Computed values

Within DFT-r2SCAN, Hf4NbC4 (I4/m) is found to have a Hf 5d contribution to N(EF) in states per eV per Hf atom of 0.45, a Nb 4d contribution to N(EF) in states per eV per Nb atom of 1.60 and a C 2p contribution to N(EF) in states per eV per C atom of 0.14. Al3In2P3As2 (R3m, rhombohedral) was studied in DFT-HSE06, where its theoretical bandgap energy equals 1.6 eV. PdAs2(100) on a Cr(100) substrate was studied in r2SCAN+rVV10, where its work of separation (WoS) equals 2.61 J m-2, its shortest nearest-neighbor distance across the interface equals 2.39 Å and its Φ(PdAs2) − Φ(Cr) equals 1.40 eV. ZrGe in contact with AlN(0001) was studied in r2SCAN with HSE06 band edges (remark: this method failed its lab check), where its n-type SBH equals 2.31 eV and its p-type SBH equals 3.30 eV.